Simulation summary

monoclinic AuBi2In8 in C2/m, no. 12 by r2SCAN => mean Bader basin volume (Au) 26.4 Å³, mean Bader basin volume (In) 26.7 Å³, mean Bader basin volume (Bi) 37.8 Å³
Yb2BeSi2O7 in P-421m by r2SCAN => mean Bader basin volume (Yb) 14.7 Å³, mean Bader basin volume (Be) 1.4 Å³, mean Bader basin volume (Si) 2.8 Å³, mean Bader basin volume (O) 14.6 Å³
Ca5In in P4/mmm by r2SCAN => mean Bader basin volume (Ca) 34.7 Å³, mean Bader basin volume (In) 55.0 Å³
monoclinic Mo2O15P4 in P21/c, no. 14 by r²SCAN+U => mean Bader basin volume (Mo) 9.9 Å³, mean Bader basin volume (P) 2.8 Å³, mean Bader basin volume (O) 16.6 Å³
monoclinic Mo2NbTa6 in C2/m, no. 12 by r2SCAN => mean Bader basin volume (Ta) 17.4 Å³, mean Bader basin volume (Nb) 16.2 Å³, mean Bader basin volume (Mo) 18.3 Å³
monoclinic Li5O5Ta in C2/c, no. 15 by r2SCAN => mean Bader basin volume (Li) 3.1 Å³, mean Bader basin volume (Ta) 10.6 Å³, mean Bader basin volume (O) 17.3 Å³
orthorhombic B6Dy2Ru in Pbam, no. 55 by r2SCAN => mean Bader basin volume (Dy) 13.4 Å³, mean Bader basin volume (Ru) 14.6 Å³, mean Bader basin volume (B) 9.1 Å³
monoclinic Ac2CsIO8 in P2/m, no. 10 by r2SCAN => mean Bader basin volume (Cs) 33.6 Å³, mean Bader basin volume (Ac) 21.1 Å³, mean Bader basin volume (I) 8.4 Å³, mean Bader basin volume (O) 14.2 Å³